ZrIrCoAl (F-43m) was studied in SCAN (remark: other calculations of this phase find no net moment), where its total magnetic moment equals 1.0 μB per formula unit.

Within AM05, CoFe2Pt (#123) (remark: not the ground state) is found to have a total magnetic moment per formula unit of 0.00 μB.

TaRhSi (#189) was studied in r2SCAN meta-GGA, where its magnetic moment per formula unit equals 0.00 μB.

Within r²SCAN+rVV10, LiAcMo6Se6S2 (#2) is found to have a total magnetic moment of 0.00 μB per formula unit.

Within DFT (PBEsol), CoPt2Ni (#65) is found to have a magnetic moment of 3.29 μB/formula unit.

Li3CuSn (#160) was studied in r²SCAN+rVV10, where its magnetic moment per formula unit equals 0.00 μB.

Within HSE06 hybrid DFT, Mg4CrSTe4 (#82) (remark: another spin order may be lower) is found to have a total magnetic moment per formula unit of 4.0 μB.

V2B2N2(BF4)F3 (P312) was studied in r²SCAN+U+rVV10 (remark: the magnetic order is undecided), where its total magnetic moment equals 3.00 μB per formula unit.

Co3CuIn4 (#156) was studied in HSE06 hybrid DFT (remark: another spin order may be lower), where its magnetic moment equals 6.04 μB/formula unit.

Within r2SCAN meta-GGA, CrNi5 (#65) is found to have a magnetic moment of 5.09 μB per formula unit.

Within r²SCAN+rVV10, Bi4O4TeCl (#65) is found to have a total spin moment of 0.00 μB per formula unit.

Within r2SCAN meta-GGA, Sc3Mn3SiP2 (#189) is found to have a total spin moment of 7.9 μB/formula unit.

Within r2SCAN meta-GGA, GdBiO3 (#84) (remark: the magnetic order is undecided) is found to have a total spin moment of 0.00 μB per formula unit.

Within r²SCAN+U, tetragonal LiYO2 is found to have a magnetic moment of 0.00 μB/formula unit.

Within r2SCAN meta-GGA, Ti10CoSnSb4 (#97) is found to have a total spin moment of 1.68 μB per formula unit.

TmPt5 (#216) was studied in r2SCAN meta-GGA (remark: 4f moments left out), where its magnetic moment equals 0.00 μB/formula unit.

InSbSi2Te6 (#146) was studied in r²SCAN+rVV10, where its net magnetic moment equals 0.00 μB per formula unit.

Within r²SCAN+U+rVV10, Pb2Mn3O8 (#12) is found to have a total spin moment of 9.00 μB per formula unit.

Ba3MnNiO6 (#15) was studied in r2SCAN meta-GGA (remark: another spin order may be lower), where its total magnetic moment per formula unit equals 4.99 μB.

HgBe4I10 (#1) was studied in r2SCAN meta-GGA, where its total spin moment equals 0.00 μB/formula unit.

Within r2SCAN meta-GGA, HfCuSn (#186) is found to have a net moment per formula unit of 0.00 μB.

Within r2SCAN meta-GGA, ZnOsO4 (Cmmm) is found to have a net moment per formula unit of 0.00 μB.

Fe2CoIr3 (Cmmm) was studied in r2SCAN meta-GGA, where its net moment per formula unit equals 0.00 μB.

Within r2SCAN meta-GGA, V4Pd5 (I4/mmm) is found to have a net magnetic moment per f.u. of 0.00 Bohr magnetons.

Li2SiSe3 (#36) was studied in r2SCAN meta-GGA, where its total spin moment per formula unit equals 0.00 μB.

Na3Ca3AlAs4 (P63mc) was studied in HSE06 hybrid DFT, where its total magnetic moment equals 0.00 μB/formula unit.

AuBi (#51) was studied in r²SCAN+rVV10, where its magnetic moment per formula unit equals 0.00 μB.

Within r²SCANh, VCr11Si24 (F222) is found to have a magnetic moment of 0.00 μB per formula unit.

Within HSE06 hybrid DFT, LaGd2SnO (#123) (remark: not the ground state) is found to have a net moment of 15.98 μB/formula unit.

Rh3As2Se4 (#61) was studied in r2SCAN meta-GGA, where its net moment per formula unit equals 0.00 μB.

tetragonal CsO2 (I4/mmm) was studied in DFT (PBEsol), where its total spin moment equals 1.00 μB per formula unit.

Within HSE06 hybrid DFT, KCuHfS3 (#63) is found to have a total magnetic moment of 0.00 μB/formula unit.